Simulation summary

Within DFT-r2SCAN, CuTcO4 [I-4, no. 82] is found to have a formation energy per atom of -1.3 eV/atom.
Sr4FeO5 [Pmmm] was studied in r2SCAN+U, where its formation energy per atom equals -2.7 eV/atom.
Within r2SCAN+rVV10, NiFe(CN2)2 [P-6m2, no. 187] is found to have a formation energy per atom of 0.0 eV/atom.
NbBr4F [I4/m, no. 87] was studied in r2SCAN+rVV10, where its formation energy per atom equals -1.4 eV/atom.
Within DFT-PBE, LiMn2SnN [P4/mmm, no. 123] is found to have a formation energy per atom of -0.3 eV/atom.
Within DFT-r2SCAN, Mn3SiN4 [P2_1, no. 4] is found to have a formation energy per atom of -0.7 eV/atom.
Within r2SCAN+rVV10, NaInSi2As4 [I-4, no. 82] is found to have a formation energy per atom of -0.2 eV/atom.
KTaO2(OH)2 [P31m, no. 157] was studied in DFT-r2SCAN, where its formation energy per atom equals -2.2 eV/atom.
Within DFT-r2SCAN, KCO2(NO3) [P1, no. 1] is found to have a formation energy per atom of -1.1 eV/atom.
Within r2SCANh, Mg4ZnSe5 [I-4, no. 82] is found to have a formation energy per atom of -1.4 eV/atom.
Within DFT-r2SCAN, YMg2Pt [Fm-3m] is found to have a formation energy per atom of -0.5 eV/atom.
Within DFT-PBEsol, LiBeP [P4/nmm, no. 129] is found to have a formation energy per atom of -0.6 eV/atom.
hexagonal europium hydroxide was studied in DFT-r2SCAN, where its formation energy per atom equals -1.8 eV/atom. Measurements on it find a formation enthalpy of -1332 kJ/mol (298 K).
Within DFT-PBEsol, In2GaPSb2 [I-4m2, no. 119] is found to have a formation energy per atom of -0.1 eV/atom.
rock-salt AgCl [Fm-3m] was studied in DFT-r2SCAN, where its formation energy per atom equals -0.6 eV/atom. When it is measured, the formation enthalpy is -127.1 kJ/mol (298 K).
Li3Rh2In3 [I-42d, no. 122] was studied in DFT-r2SCAN, where its formation energy per atom equals -0.5 eV/atom.
Within DFT-r2SCAN, LuYPtAg [F-43m, no. 216] is found to have a formation energy per atom of -0.8 eV/atom.
SrSnP [P4/nmm, no. 129] was studied in RPBE (remark: doubtful: it includes the strain energy of another functional's geometry), where its formation energy per atom equals -0.8 eV/atom.
Within r2SCAN+rVV10, Ba2MgF6 [I4/mmm, no. 139] is found to have a formation energy per atom of -4.1 eV/atom.
BaBe2(BO3)2 [P-1, no. 2] was studied in DFT-r2SCAN, where its formation energy per atom equals -2.9 eV/atom.
Within DFT-r2SCAN, OsSi4P4 [P1] is found to have a formation energy per atom of -0.4 eV/atom.
Ca2Ac3Ni2N3 [Cmmm, no. 65] was studied in DFT-r2SCAN, where its formation energy per atom equals -0.8 eV/atom.
Within r2SCAN+U, CoSiO3 [P21] is found to have a formation energy per atom of -2.4 eV/atom.
Lu4Ga2O [I4/mmm, no. 139] was studied in DFT-r2SCAN, where its formation energy per atom equals -1.3 eV/atom.